Crystal	Space group	Functional	Result
cubic Fe2Ta4N	Fd-3m, no. 227	DFT (r2SCAN)	single-axis rms displacement u_rms (Ta, 0 K) 0.027 Å; single-axis rms displacement u_rms (Fe, 0 K) 0.038 Å; single-axis rms displacement u_rms (N, 0 K) 0.048 Å
trigonal CsSbP2O8	P-3, no. 147	DFT (r2SCAN)	single-axis rms displacement u_rms (Cs, 0 K) 0.049 Å; single-axis rms displacement u_rms (Sb, 0 K) 0.032 Å; single-axis rms displacement u_rms (P, 0 K) 0.040 Å; single-axis rms displacement u_rms (O, 0 K) 0.060 Å
tetragonal UOBr3 (uranium oxytribromide)	P42/mnm, no. 136	r2SCAN+rVV10	single-axis rms displacement u_rms (U, 0 K) 0.033 Å; single-axis rms displacement u_rms (O, 0 K) 0.070 Å; single-axis rms displacement u_rms (Br, 0 K) 0.056 Å
orthorhombic NaFeF3 (sodium iron trifluoride)	Cmcm, no. 63	r2SCAN+U	single-axis rms displacement u_rms (Na, 0 K) 0.069 Å; single-axis rms displacement u_rms (Fe, 0 K) 0.044 Å; single-axis rms displacement u_rms (F, 0 K) 0.065 Å
double perovskite MnNiSm2O6	-	r2SCAN+U	single-axis rms displacement u_rms (Sm, 0 K) 0.031 Å; single-axis rms displacement u_rms (Ni, 0 K) 0.037 Å; single-axis rms displacement u_rms (Mn, 0 K) 0.033 Å; single-axis rms displacement u_rms (O, 0 K) 0.054 Å
monoclinic Y4Al2O9 (YAM)	P21/c, no. 14	DFT (r2SCAN)	single-axis rms displacement u_rms (Y, 0 K) 0.035 Å; single-axis rms displacement u_rms (Al, 0 K) 0.042 Å; single-axis rms displacement u_rms (O, 0 K) 0.056 Å
hexagonal LaAu3(CN)6·3H2O	P63/mcm, no. 193	r2SCAN+rVV10	single-axis rms displacement u_rms (La, 0 K) 0.036 Å; single-axis rms displacement u_rms (Au, 0 K) 0.041 Å; single-axis rms displacement u_rms (C, 0 K) 0.068 Å; single-axis rms displacement u_rms (O, 0 K) 0.088 Å; single-axis rms displacement u_rms (N, 0 K) 0.077 Å; single-axis rms displacement u_rms (H, 0 K) 0.163 Å
Nd3SbO7	Cmcm	DFT (r2SCAN)	single-axis rms displacement u_rms (Nd, 0 K) 0.033 Å; single-axis rms displacement u_rms (Sb, 0 K) 0.028 Å; single-axis rms displacement u_rms (O, 0 K) 0.057 Å
orthorhombic Cs3PO4 (cesium phosphate)	Pnma, no. 62	DFT (r2SCAN)	single-axis rms displacement u_rms (Cs, 0 K) 0.048 Å; single-axis rms displacement u_rms (P, 0 K) 0.047 Å; single-axis rms displacement u_rms (O, 0 K) 0.073 Å
triclinic ZrBiO4	P-1, no. 2	DFT (r2SCAN)	single-axis rms displacement u_rms (Bi, 0 K) 0.030 Å; single-axis rms displacement u_rms (Zr, 0 K) 0.034 Å; single-axis rms displacement u_rms (O, 0 K) 0.058 Å
AgHg2InS4	I-42m	r2SCAN+rVV10	single-axis rms displacement u_rms (Ag, 0 K) 0.058 Å; single-axis rms displacement u_rms (Hg, 0 K) 0.050 Å; single-axis rms displacement u_rms (In, 0 K) 0.044 Å; single-axis rms displacement u_rms (S, 0 K) 0.055 Å
orthorhombic CaBaO2	Pnma, no. 62	DFT (r2SCAN)	single-axis rms displacement u_rms (Ba, 0 K) 0.037 Å; single-axis rms displacement u_rms (Ca, 0 K) 0.045 Å; single-axis rms displacement u_rms (O, 0 K) 0.064 Å
monoclinic CoCa2F6	P21/c, no. 14	r2SCAN+U	single-axis rms displacement u_rms (Ca, 0 K) 0.050 Å; single-axis rms displacement u_rms (Co, 0 K) 0.044 Å; single-axis rms displacement u_rms (F, 0 K) 0.065 Å
rhombohedral Ru2CaBaO8	R-3, no. 148	DFT (r2SCAN)	single-axis rms displacement u_rms (Ba, 0 K) 0.047 Å; single-axis rms displacement u_rms (Ca, 0 K) 0.054 Å; single-axis rms displacement u_rms (Ru, 0 K) 0.041 Å; single-axis rms displacement u_rms (O, 0 K) 0.070 Å
Li2GeF6	P321	DFT (r2SCAN)	single-axis rms displacement u_rms (Li, 0 K) 0.091 Å; single-axis rms displacement u_rms (Ge, 0 K) 0.038 Å; single-axis rms displacement u_rms (F, 0 K) 0.062 Å
orthorhombic Bi3Sc4Te	Cmmm, no. 65	r2SCAN+rVV10	single-axis rms displacement u_rms (Sc, 0 K) 0.051 Å; single-axis rms displacement u_rms (Bi, 0 K) 0.033 Å; single-axis rms displacement u_rms (Te, 0 K) 0.038 Å
rhombohedral AuSiP	R3m, no. 160	DFT (r2SCAN)	single-axis rms displacement u_rms (Au, 0 K) 0.042 Å; single-axis rms displacement u_rms (Si, 0 K) 0.047 Å; single-axis rms displacement u_rms (P, 0 K) 0.045 Å
In2S3	R-3c	DFT (r2SCAN)	single-axis rms displacement u_rms (In, 0 K) 0.041 Å; single-axis rms displacement u_rms (S, 0 K) 0.051 Å
trigonal Ti3LiS6	P-3m1, no. 164	r2SCAN+rVV10	single-axis rms displacement u_rms (Li, 0 K) 0.095 Å; single-axis rms displacement u_rms (Ti, 0 K) 0.049 Å; single-axis rms displacement u_rms (S, 0 K) 0.049 Å
rhombohedral Ti3La4O12	R-3, no. 148	DFT (r2SCAN)	single-axis rms displacement u_rms (La, 0 K) 0.035 Å; single-axis rms displacement u_rms (Ti, 0 K) 0.038 Å; single-axis rms displacement u_rms (O, 0 K) 0.059 Å
NaGaTe2	I4/mcm	r2SCAN+rVV10	single-axis rms displacement u_rms (Na, 0 K) 0.091 Å; single-axis rms displacement u_rms (Ga, 0 K) 0.047 Å; single-axis rms displacement u_rms (Te, 0 K) 0.043 Å